With HSE06, we obtain for CuCdCr4Se8 (space group F-43m) a computed band-gap energy of 0.00 eV. Calculations on As4Te3 (space group R-3m) with HSE06 yield a computed band-gap energy of 0.00 eV. With HSE06, we obtain for C8H16N2NiS2 (space group C2/c) a computed band-gap energy of 3.66 eV. With DD-RSH-CAM, we obtain for Ca3In2O6 (space group I4/mmm) a computed band-gap energy of 3.60 eV.